Computed values

We ran r2SCAN on AlCo in P4/mmm, No. 123 and found that its cell volume V (2 atoms) is 22.45 Å³.

We ran r²SCAN+rVV10 on Ga2TeSe2 in Cc, No. 9 and found that its volume of the conventional unit cell is 529.6 Å³, its number of formula units Z is 4 and its volume per atom is 26.48 Å³.

When ScV2B6 in P6/mmm is calculated with optB88-vdW, the volume of the conventional unit cell is 76.46 Å³ and the number of atoms in the cell is 9.

When Ga5AgS8 in F-43m, No. 216 is calculated with PBEsol, the volume of the conventional unit cell is 1061 Å³ and the number of formula units Z is 4.

When InGaAlP3 in P3m1, No. 156 is calculated with r2SCAN, the cell volume V is 132.8 Å³ and the number of atoms in the cell is 6.

We ran PBEsol on Nb2Cr3Mo in R-3m, No. 166 and found that its unit cell volume (hexagonal axes, 18 atoms) is 258.1 Å³.

We ran r²SCAN+rVV10 on Rb2Ca2Si2O7 in P-31m and found that its unit-cell volume (Z = 1) is 178.8 Å³ and its volume per atom is 13.75 Å³.

We ran r2SCAN on AgPH2 in I422, No. 97 and found that its volume of the unit cell (32 atoms) is 533.1 Å³.

We ran r2SCAN on ordered Ba0.25Ca0.75Zn in P4/mmm, No. 123 and found that its unit cell volume (8 atoms) is 214.7 Å³.

When Ba2Cd15Zn2 in R-3m, No. 166 is calculated with r2SCAN, the cell volume (hexagonal axes, 57 atoms) is 1351 Å³.

When LuInC3N6 in R3, No. 146 is calculated with SCAN+rVV10 (remark: doubtful: the cell isn't fully relaxed), the volume of the unit cell (hexagonal axes, 33 atoms) is 469.4 Å³.

We ran r2SCAN on CrPdAgAu in Pmmm, No. 47 and found that its conventional cell volume (Z = 1) is 64.69 Å³ and its volume per atom is 16.17 Å³.

We ran r2SCAN on W3As2O12 in P31m and found that its unit cell volume (17 atoms) is 261.5 Å³.

When Ca2H2S3 in R-3m, No. 166 is calculated with r2SCAN, the unit cell volume (hexagonal axes) is 425.9 Å³, the number of atoms in the cell is 21 and the volume per atom is 20.28 Å³.

When VWO4 in P2/c, No. 13 is calculated with r²SCAN+U, the unit cell volume is 134.2 Å³ and the number of atoms in the cell is 12.

When NiMn2TiO6 in R3, No. 146 is calculated with r2SCAN, the unit-cell volume (hexagonal axes, 30 atoms) is 301.2 Å³ and the volume per atom is 10.04 Å³.